DFT results

With DFT (r2SCAN), we obtain for Y3RhAu2Zn3 (#189) a width of hyperbolic range of 0.00 eV and a mean interband ε2 from 800 to 2500 nm of 41.
Calculations on ordered Nb7W0.5Mo0.5 (#65) with DFT (r2SCAN) yield a width of hyperbolic range of 0.00 eV and a mean interband ε2 from 800 to 2500 nm of 28.
With DFT (r2SCAN), we obtain for Ta2Nb3Mo2 (#166) a width of hyperbolic range of 0.00 eV and a mean interband ε2 from 800 to 2500 nm of 41.
With DFT (r2SCAN), we obtain for Pd5Ag (#65) a width of hyperbolic range of 0.00 eV and a mean interband ε2 from 800 to 2500 nm of 43.